With DFT (LDA), we obtain for Ba2Sr2Se3Te (Pmmm) a volume of the unit cell of 267.8 Å³ and a number of formula units Z of 1. Calculations on Sr3Ca3Ag4Zn2 (C2/m) with r²SCAN+D3(BJ) yield a volume of the unit cell of 632.9 Å³ and a number of formula units Z of 2. With r²SCAN+rVV10, we obtain for Ba3AlSb3 (Cmce) a volume of the unit cell of 2156 Å³ and a number of formula units Z of 8. Calculations on CsCo3Ge4 (R-3m) with r²SCAN+rVV10 yield a volume of the unit cell (hexagonal axes, 48 atoms) of 1110 Å³. With r²SCAN+rVV10, we obtain for NiSnSb2S6 (P21/c) a volume of the unit cell of 856.8 Å³ and a number of atoms in the cell of 40. With DFT (PBEsol), we obtain for Mn4Pd5 (I4/mmm) (remark: not the ground state) a volume of the unit cell (18 atoms) of 258.5 Å³. Calculations on Ga3Al3P5As (P3m1) with PET-OMat-S+D3(BJ) (machine-learned potential) yield a volume of the unit cell of 247.8 Å³ and a number of atoms in the cell of 12. Calculations on Cu4CrMn3O8 (R-3m) with PBE+U yield a volume of the unit cell (hexagonal axes) of 577.9 Å³ and a number of formula units Z of 3. With hybrid DFT (HSE06), we obtain for YScSb (P4/nmm) a volume of the unit cell (Z = 2) of 152.7 Å³. Calculations on TaMnSb (I4/mmm) with DFT (r2SCAN) yield a volume of the unit cell (12 atoms) of 233.0 Å³. Calculations on Y3TiO6 (Pm) with r²SCAN+U yield a volume of the unit cell of 387.9 Å³ and a number of atoms in the cell of 30. With PET-MAD-S 1.6 (machine-learned potential), we obtain for Al2Cu (C2/m) a volume of the unit cell of 170.4 Å³ and a number of formula units Z of 4. Calculations on BaMgZn2Ga2 (P-3m1) with hybrid DFT (HSE06) yield a volume of the unit cell of 136.1 Å³ and a number of formula units Z of 1. With vdW-DF3-opt2, we obtain for Zr6PdSe2 (P-62m) a volume of the unit cell of 178.7 Å³ and a number of formula units Z of 1. With DFT (PBEsol), we obtain for In4AlPAs4 (Imm2) a volume of the unit cell (20 atoms) of 528.5 Å³. With r²SCAN+rVV10, we obtain for rubidium germanium tribromide (R3c) a volume of the unit cell (hexagonal axes, Z = 6) of 1006 Å³. Calculations on yttrium selenide fluoride (P63/mmc) with r²SCAN+SOC yield a volume of the unit cell (6 atoms) of 109.8 Å³. With DFT (r2SCAN), we obtain for ZrTaN3 (Pnma) a volume of the unit cell (Z = 4) of 214.6 Å³. With DFT (r2SCAN), we obtain for InS (Pnnm) a volume of the unit cell (Z = 4) of 198.8 Å³. Calculations on ScPb2NbO6 (Pmm2) with DFT (r2SCAN) yield a volume of the unit cell (Z = 1) of 139.2 Å³ and a volume per atom of 13.92 Å³. Calculations on Zn4SSe2Te (I-4) with DFT (PBEsol) yield a volume of the unit cell (16 atoms) of 364.9 Å³. Calculations on Sr2Si5N8 (Pmn21) with DFT (r2SCAN) yield a volume of the unit cell of 363.6 Å³, a number of atoms in the cell of 30 and a volume per atom of 12.12 Å³. Calculations on Zn4SSeTe2 (P3m1) with MACE-MPA-0 (machine-learned potential) yield a volume of the unit cell of 413.6 Å³, a number of atoms in the cell of 16 and a volume per atom of 25.85 Å³. Calculations on GdSc2O4 (Cmcm) with DFT (PBE) yield a volume of the unit cell of 343.8 Å³ and a number of formula units Z of 4. With B3LYP, we obtain for titanium(IV) oxide (P-3m1) a volume of the unit cell (3 atoms) of 63.24 Å³. With DFT (PBE), we obtain for RbSc(SO4)2 (P-3) a volume of the unit cell of 196.1 Å³, a number of atoms in the cell of 12 and a volume per atom of 16.34 Å³. Calculations on C4H7BrINS2 (Cc) with DFT (r2SCAN) yield a volume of the unit cell (Z = 4) of 948.2 Å³ and a volume per atom of 14.82 Å³. Calculations on CsIn2P (I41/amd) with MACE-MPA-0 (machine-learned potential) yield a volume of the unit cell (Z = 4) of 833.4 Å³ and a volume per atom of 52.09 Å³. With vdW-DF3-opt1, we obtain for PbHg3SeTe3 (R3m) a volume of the unit cell (hexagonal axes) of 868.3 Å³ and a number of atoms in the cell of 24. With DFT (PBE), we obtain for ordered GaSb0.25As0.75 (P-43m) (remark: doubtful) a volume of the unit cell (8 atoms) of 203.6 Å³. Calculations on Pb3In2O5F2 (I4/mmm) with DFT (PBE) yield a volume of the unit cell (Z = 2) of 398.8 Å³ and a volume per atom of 16.62 Å³. With DFT (r2SCAN), we obtain for Ca2Ni3Si5 (Ibam) a volume of the unit cell (Z = 4) of 605.6 Å³ and a volume per atom of 15.14 Å³.